Q: What does r2SCAN give for Hf4SnC2Te (P-6m2)?
A: The optical absorption per unit volume of a small spherical particle in water between 400 and 700 nm is 17 μm²/μm³ and the optical absorption per unit volume of a small spherical particle in water between 700 and 1350 nm is 6.0 μm²/μm³.

Task: estimate the r2SCAN+rVV10 result for Ag2PSe5 (P1).
Answer: mean interband ε″ (800–2500 nm) 5.7

Task: estimate the r2SCAN+rVV10 result for melt-quenched amorphous La0.41Ti0.32Hf0.27Ox (remark: a learned potential made the glass).
Answer: electronic dielectric constant 4.43 and ε(0) 24.1

Task: estimate the r2SCAN+rVV10 result for C20H8F12N2O8Ru2 (P-1).
Answer: elastic constant C11 18.1 GPa, elastic constant C12 10.0 GPa, elastic constant C13 7.3 GPa, elastic constant C22 17.0 GPa, elastic constant C23 10.4 GPa and elastic constant C33 40.3 GPa

Q: What does r2SCAN give for Ba2Cu3O5 (Cmmm)?
A: The magnetic moment is 0.0 μB per atom.

Q: What does PET-OMat-S (machine-learned potential) give for W2IrRu (P4/mmm)?
A: The lowest ω_opt(Γ) (< 0 if imaginary) is 102.7 cm-1.

Q: What does r2SCAN give for ZrTa2C3 (Immm)?
A: The electronic DOS at the Fermi energy is 0.27 per eV per atom.

Q: What does r2SCAN+rVV10 give for a (111)-oriented surface of CeSb2 (Cmce) (Sb termination above Ce and Ce)?
A: The μ_loc (topmost Ce atoms) is 1.02 Bohr magnetons.

Task: estimate the r2SCAN+rVV10 result for Pm-3m ThRh3(100) on Fm-3m TaN(100).
Answer: shortest distance across the interface 2.32 Å and contact potential 1.69 eV

Q: What does r2SCAN+rVV10 give for ordered BeSe0.8S0.2 (R3m) (temperature: 300)?
A: The lattice thermal conductivity along the most conductive direction at 300 K (BTE, r2SCAN) is 74.62 W/mK, the average lattice thermal conductivity κL at 300 K without isotope scattering (Boltzmann transport equation, r2SCAN) is 101.94 W/mK, the fractional four-phonon contribution to the inverse lifetime of heat-carrying phonons at 300 K from Boltzmann transport theory at the r2SCAN level is 6.3 %, the MFP below which phonons contribute 50% of κ_lat at 300 K (r²SCAN, BTE) is 125.4 nm, the lattice contribution to the thermal conductivity along a at 300 K (Boltzmann transport, r2SCAN functional) is 74.62 W/mK and the lattice thermal conductivity along the b axis at 300 K (BTE, r2SCAN) is 74.62 W/mK.

Task: estimate the PBEsol result for Ti2W3C2N3 (P3m1).
Answer: DOS near EF (about ±0.4 eV) 0.414 states/eV per atom and spin polarization around the Fermi energy -0.09 %

Task: estimate the r2SCAN+rVV10 result for Na2HgTe2 (Ibam).
Answer: modulus of rigidity (G) 8 GPa and E-modulus 20 GPa